Calculated properties

dielectric-dependent PBE0 gives the GaN/a-Tm₀.₇Al₀.₃O₁.₂₉N₀.₁₄ interface (remark: a learned potential made the glass; 4f levels left out) a computed insulator band gap of 5.088 eV.
dielectric-dependent PBE0 predicts that amorphous Be0.9Ba0.1O0.86N0.1 on monolayer MoSe2 (remark: a learned potential made the glass; this method failed its lab check) has a computed insulator band gap of 6.660 eV.
dielectric-dependent PBE0 predicts that the GaN/a-Mg₀.₆Ta₀.₄O₁.₆ interface (remark: a learned potential made the glass) has a computed insulator band gap of 6.569 eV.